Computed values

compound & symmetry & case & functional & net spin moment of the cell [μB] & largest spin moment on one atom [μB] \\
\hline
GeS2 & I-42d & Pt substituting for Ge, 1 in 10 & r2SCAN & 1.999 & 0.627 \\